Calculated properties

r²SCAN run on Pd2In (Pnma, No. 62) finished: heat capacity C_v at 50 K = 31.2 J/(mol K), heat capacity C_v at 100 K = 57.0 J/(mol K), heat capacity C_v at 200 K = 69.6 J/(mol K), heat capacity C_v at 298 K = 72.3 J/(mol K), heat capacity C_v at 600 K = 74.1 J/(mol K), heat capacity C_v at 1000 K = 74.7 J/(mol K)
r²SCAN run on SrNi3 (R-3m, No. 166) finished: E_above_hull = 27 meV/atom, cohesive energy (E_coh) = 3.94 eV atom⁻¹, D(E_F) = 0.91 per eV per atom, band value of the electronic specific heat coefficient = 8.60 mJ/(mol K²), crystallographic density D_x = 6.07 g cm⁻³
r²SCAN run on Y6CoGa2 (P-62m, No. 189) finished: E_above_hull = 70 meV/atom, cohesive energy (E_coh) = 4.23 eV atom⁻¹, D(E_F) = 0.86 per eV per atom, band value of the electronic specific heat coefficient = 18.18 mJ/(mol K²), crystallographic density D_x = 5.25 g cm⁻³
PBEsol+DMFT run on CoNiP (P4/nmm, No. 129) finished: electronic specific heat coefficient = 1.452 mJ/(mol K²)
r²SCAN run on PdSn4 with Bi on 3 of 16 Sn sites finished: relative volume of formation = -5.66 %, formation enthalpy = -0.211 eV/atom, energy relative to competing phases = 0.040 eV/atom
r²SCAN+rVV10 run on amorphous Si30.4Zr8.6O27.5N33.6 (remark: a learned potential made the glass) finished: phonon entropy at 300 K = 1.55 k_B per atom, zero-point vibrational energy (ZPVE) = 100 meV/atom
r²SCAN run on Y6Ge3AsS2 (C2/m, No. 12) finished: E_above_hull = 55 meV/atom, cohesive energy (E_coh) = 5.32 eV atom⁻¹, D(E_F) = 0.37 per eV per atom, band value of the electronic specific heat coefficient = 10.4 mJ/(mol K²), crystallographic density D_x = 5.13 g cm⁻³
r²SCAN run on Y3Cu5 (Cmcm, No. 63) finished: E_above_hull = 6 meV/atom, cohesive energy (E_coh) = 4.22 eV atom⁻¹, D(E_F) = 0.62 per eV per atom, band value of the electronic specific heat coefficient = 11.76 mJ/(mol K²), crystallographic density D_x = 6.47 g cm⁻³